Computed values

Task: estimate the RPA+ on HSE06's orbitals result for Ru migration by the interstitial mechanism in C (diamond-cubic, charge 0, unpaired electrons: 2) (remark: If the spin changes on the way, to 0 unpaired electrons, the barrier in r2SCAN could be as low as 4.01 eV; If the spin changes on the way, to 0 unpaired electrons, the barrier in HSE06 could be as low as 3.85 eV; r2SCAN's value in the smaller cell, where this and the later corrections are taken, differs from the larger cell's by 0.27 eV; The program warned of lost_moment).
Answer: migration energy barrier for 3D percolation 4.34 eV